{"formula": "AgAlCl4", "sg": "I-4", "xc": "DFT-r2SCAN", "theoretical band gap [eV]": 4.22}
{"formula": "Mg8RhCu2", "sg": "C2/m", "xc": "DFT-r2SCAN", "theoretical band gap [eV]": 0.00}